Simulation summary

According to r2SCAN, tetragonal intermetallic TiMnRhAl [I-4m2] has a rate of change of the band gap with pressure of -2.8 meV/GPa, a computed band gap volume deformation potential of 0.40 eV, a computed volume deformation potential of the minimum direct band gap of 0.66 eV, a normalized volume derivative of the magnetic moment, (V/M)(dM/dV) of 0.99 and a bulk modulus of elasticity of 146 GPa. At the r2SCAN level, hexagonal intermetallic Hf6NiGa2 [P-62m] shows a CIELAB lightness L* of 78, a redness (a*) of -1, a CIELAB b* (+ yellow, − blue) of 0.00 and a C* of 1. According to r²SCAN+rVV10, the (100) surface plane of orthorhombic C9H11ClCuN6 [Pmn21] (top layer H, then H, CN, 2 C, 2 H, N and CuC3N2H3Cl) has a surface formation energy of 0.36 J/m^2. At the r2SCAN level, the C_Al–Zn_Al pair in alpha-Al2O3 [R-3c] (remark: C_Al–Zn_Al(-3) has rearranged away from the named sites; the host may rearrange around C_Al–Zn_Al(-3)) shows a metastable ε(-4/-3) − Ev of 6.04 eV. According to r2SCAN, Zr5Ru4Ir [P4/mmm] has a computed band gap including spin-orbit coupling of 0.00 eV. According to r2SCAN, orthorhombic RbPdU2S4 (rubidium palladium uranium sulfide) [Cmcm] has an average Bader volume of Rb of 25.3 Å3, an average Bader volume of Pd of 19.6 Å3, an average Bader volume of U of 20.9 Å3 and an average Bader volume of S of 27.3 Å3. According to r²SCAN (on a learned potential's structures, which DFT didn't relax again where its forces were small, with any size correction from that potential's own relaxations), triclinic Bi3VO7 (bismuth vanadium oxide) [P-1] has an interstitial Cu migration barrier along the lowest-energy path of 0.526 eV. According to r²SCAN+rVV10, a-Hf-Si-La-O-N (cation ratio Hf:Si:La = 52:32:16, N/(N+O) = 0.2) (remark: a learned potential made the glass) has a mass density ρm of 6.85 g/cc. According to PBEsol+U, orthorhombic Li3CuI4 (lithium copper iodide) [Amm2] has a me* of 0.28 mₑ. According to r2SCAN, monoclinic intermetallic Fe3Ga4 [C2/m] (for T = 300 K) (remark: metallic, and in good metals electrons carry most of the heat; the lattice part leaves out scattering by electrons, so may be too high) has a κL,a of 2.2 W/(m·K), a lattice contribution to the b-axis thermal conductivity of 1.9 W/(m·K) and a κL along c of 2.4 W/(m·K). According to r²SCAN+rVV10, the (10-1) surface plane of monoclinic HgAs2 (mercury arsenide) [C2/m] (top layer a half-occupied layer of Hg, then As) has a surface formation energy of 0.50 J/m^2. According to r²SCAN + spin-orbit coupling, triclinic C6H10FNO4 [P-1] has an energy separation of the spin-split valence bands of 0.00 meV, a k-linear spin-splitting coefficient of the valence band of 0.00 eV Å, a CB spin splitting of 0.00 meV and a conduction-band spin-splitting coefficient α of 0.00 eV Å. At the r²SCAN+rVV10 level, trigonal In36TcTe18Se17 [P3m1] (remark: the magnetic order is undecided) shows a largest local moment of 2.66 Bohr magnetons, a saturation magnetization of 0.02 T and an energy of the lowest non-ferromagnetic order relative to the ferromagnetic state of 0.0 meV per magnetic atom. At the r2SCAN level, rhombohedral intermetallic Sc2Zn16Al [R3m] (remark: metallic, and in good metals electrons carry most of the heat) shows a K/G of 1.57, a vl of 5.18 km/s, a transverse acoustic velocity of 3.04 km/s, a Debye velocity of 3.37 km/s, a Debye temperature θD of 407 K and a minimum lattice thermal conductivity κ_min of 1.0 W/(m·K). According to r²SCAN+rVV10, orthorhombic Gd2IrTe (gadolinium iridium telluride) [Cmcm] has an incompressibility of 72 GPa. At the HSE06 level, HfNbCr4 [F-43m] (+3% biaxial strain in the (110) plane, other dimensions held) shows a computed energy band gap of 0.00 eV. At the r2SCAN level, trigonal intermetallic La3MgIn2 [P-3m1] shows an average Bader volume of La of 27.9 Å3, an average Bader volume of Mg of 24.5 Å3 and an average Bader volume of In of 39.3 Å3. At the r²SCAN+rVV10 level, orthorhombic Sc5Sb4Te [Immm] shows an imaginary part of the dielectric constant due to interband transitions at 3 eV of 13 and an imaginary part of the dielectric constant due to interband transitions at 5 eV of 7.3. At the strained cells' stresses (r²SCAN) level, orthorhombic Mg3HgO4 (magnesium mercury oxide) [Pmn21] shows a longitudinal modulus CL as entered in AMSET of 168 GPa. According to r2SCAN, the (101) surface plane of tetragonal intermetallic Ti2Bi [I4/mmm] (top layer Bi, then Ti) has a vacuum work function of 4.24 eV. According to r²SCAN+rVV10, tetragonal Cs3Ca2At2Cl5 [I4/mmm] has a principal EFG component Vzz at the Ca site of 0.28 ×10²¹ V/m², an EFG asymmetry parameter η at the Ca site of 0.00, a magnitude of CQ(Ca) of 0.280 MHz, a highest Ca NQR frequency of 0.060 MHz, a principal EFG component Vzz at the At site of 17.6 ×10²¹ V/m² and an EFG asymmetry parameter η at the At site of 0.00. At the r²SCAN+U level, Sr3MnTiO7 [I4mm] shows a computed energy band gap of 0.92 eV. According to r2SCAN, tetragonal LaRh2Ge2 (lanthanum rhodium germanide) [I4/mmm] has a La 5d PDOS at EF (states/eV/La atom) of 0.68, a La 4f PDOS at EF (states/eV/La atom) of 0.083, a Rh 4d PDOS at EF (states/eV/Rh atom) of 0.47, a Ge 4s PDOS at EF (states/eV/Ge atom) of 0.028 and a Ge 4p PDOS at EF (states/eV/Ge atom) of 0.25. According to r²SCAN and r²SCAN+rVV10, monoclinic AsTeSe [C2/m] (remark: has imaginary modes) has an ε∞ of 20.8, a n of 4.56, a birefringence δ of 2.495, a sub-gap reflectivity R of 0.410, a clamped-ion polarisability of 17.6 Å³ per formula unit and a highest infrared-active longitudinal optical mode frequency of 279 1/cm.